DFT results

When BrF5 (Cmc21) is measured, the density is 3.09 g/cm³ (212 K). We ran r2SCAN+rVV10 on bromine(V) fluoride (BrF₅) (space group Cmc2₁) and found that its convex hull distance ΔE_hull is 6 meV/atom, its cohesive energy is 2.02 eV/atom and its crystallographic density D_x is 3.39 g/cc.

We ran r²SCAN on strontium hydroxide bromide (Sr(OH)Br) (space group C2/m) and found that its convex hull distance ΔE_hull is 0.0 meV/atom, its cohesive energy is 4.28 eV/atom and its crystallographic density D_x is 3.69 g/cc.

We ran r2SCAN+rVV10 on LiTl₂CuCl₄ (space group Fddd) and found that its convex hull distance ΔE_hull is 50 meV/atom, its cohesive energy is 3.22 eV/atom, its crystallographic density D_x is 5.28 g/cc and its formation energy E_f calculated with spin–orbit coupling (SOC) is -1.206 eV/atom.

When K₂Tc₃S₆ (space group C2/c) is calculated with r²SCAN, the convex hull distance ΔE_hull is 0.0 meV/atom, the cohesive energy is 4.48 eV/atom and the crystallographic density D_x is 3.90 g/cc.

When Cs2NaYBr6 (Fm-3m) is measured, the density is 3.9 g/cm³ (Ce-doped). When double perovskite Cs₂NaYBr₆ is calculated with r2SCAN+rVV10, the convex hull distance ΔE_hull is 0.0 meV/atom, the cohesive energy is 3.70 eV/atom and the crystallographic density D_x is 4.04 g/cc.

We ran r²SCAN on BaNbSbO₆ (space group P3̄1c) and found that its convex hull distance ΔE_hull is 47 meV/atom, its cohesive energy is 5.67 eV/atom, its crystallographic density D_x is 5.23 g/cc and its formation energy E_f calculated with spin–orbit coupling (SOC) is -2.547 eV/atom.

We ran r2SCAN+U+rVV10 on Tl₂Fe₂Br₇ (space group Cm) and found that its convex hull distance ΔE_hull is 88 meV/atom, its crystallographic density D_x is 4.62 g/cc and its formation energy E_f calculated with spin–orbit coupling (SOC) is -0.715 eV/atom.

We ran r2SCAN+rVV10 on K3Bi3UTe8 (space group R-3m) and found that its convex hull distance ΔE_hull is 32 meV/atom, its cohesive energy is 3.19 eV/atom, its crystallographic density D_x is 5.77 g/cc and its formation energy E_f calculated with spin–orbit coupling (SOC) is -0.708 eV/atom.

We ran r²SCAN on Ce2PuTaN6 (space group P21/c) and found that its convex hull distance ΔE_hull is 66 meV/atom, its cohesive energy is 6.20 eV/atom, its crystallographic density D_x is 9.69 g/cc and its formation energy E_f calculated with spin–orbit coupling (SOC) is -1.454 eV/atom.

When C₁₀H₁₁N₃O₂S (space group Cc) is calculated with r2SCAN+rVV10, the convex hull distance ΔE_hull is 223 meV/atom, the cohesive energy is 4.83 eV/atom and the crystallographic density D_x is 1.51 g/cc.

We ran r²SCAN on Y₂MnO₂Se₂ (space group P4̄m2) and found that its convex hull distance ΔE_hull is 17 meV/atom, its cohesive energy is 5.87 eV/atom and its crystallographic density D_x is 5.27 g/cc.

We ran r2SCAN+rVV10 on C₁₀H₁₄B₂Cl₄CuN₂O₄ (space group P1̄) and found that its convex hull distance ΔE_hull is 187 meV/atom, its cohesive energy is 4.71 eV/atom and its crystallographic density D_x is 1.93 g/cc.

When C₁₁H₁₉NO (space group P2₁) is calculated with r2SCAN+rVV10, the convex hull distance ΔE_hull is 124 meV/atom, the cohesive energy is 4.44 eV/atom and the crystallographic density D_x is 1.24 g/cc.

When Li₃AgNp₂S₆ (space group C2/m) is calculated with r²SCAN, the convex hull distance ΔE_hull is 26 meV/atom, the cohesive energy is 4.35 eV/atom, the crystallographic density D_x is 5.48 g/cc and the formation energy E_f calculated with spin–orbit coupling (SOC) is -1.507 eV/atom.

We ran r2SCAN+U+rVV10 on ordered Rb₁.₅K₀.₅MnCl₄ (space group P3̄m1) and found that its convex hull distance ΔE_hull is 90 meV/atom and its crystallographic density D_x is 2.54 g/cc.

When Pb₃CdCl₈ (space group C222) is calculated with r2SCAN+rVV10, the convex hull distance ΔE_hull is 94 meV/atom, the cohesive energy is 3.12 eV/atom, the crystallographic density D_x is 4.36 g/cc and the formation energy E_f calculated with spin–orbit coupling (SOC) is -1.283 eV/atom.